First-principles data

Task: estimate the r2SCAN result for a randomly mixed alloy of Co₂Fe₀.₇₅Ta₀.₂₅Ga (Fm3̄m).
Answer: mean abs. μ_spin in Co spheres 1.22 μ_B, mean abs. μ_spin in Fe spheres 3.00 μ_B and mean abs. μ_spin in Ta spheres 0.17 μ_B

Q: What does r2SCAN give for a randomly mixed alloy of W₀.₅Fe₀.₅ (Im3̄m)?
A: The mean abs. μ_spin in W spheres is 0.11 μ_B and the mean abs. μ_spin in Fe spheres is 2.58 μ_B.